DFT results

With r2SCAN meta-GGA, we obtain for orthorhombic LaSc2Rh [Pnma] a volume of 25 Å³ per atom.

With r2SCAN meta-GGA, we obtain for cubic CaScAgIn [F-43m] (remark: metallic, and in good metals electrons carry most of the heat) a bulk over shear modulus of 2.67, a longitudinal sound speed of 4.02 km/s, a transverse sound speed of 2.01 km/s, a mean sound speed of 2.25 km/s, a Debye temperature of 233 K and a minimum lattice thermal conductivity of 0.54 W/(m K).